First-principles data

HSE06 + SOC predicts that holes in trigonal Pd3P2S8 (space group P-3m1) has a thermopower S with 1e+18 carriers/cm³ at 300 K of 561 uV/K, a thermopower S with 1e+19 carriers/cm³ at 300 K of 366 uV/K, a thermopower S with 1e+20 carriers/cm³ at 300 K of 188 uV/K and a thermopower S with 1e+21 carriers/cm³ at 300 K of 77 uV/K.